PBEsol predicts that Zr₂TaC₂ (#15) (partner: MgO(001), face: (1 0 -1)) has a PBEsol work of adhesion Wad with MgO(001) of 0.49 J m⁻², a Wad/W_coh with MgO(001) (PBEsol) of 0.12 and a γ_int with MgO(001) (PBEsol) of 2.63 J m⁻².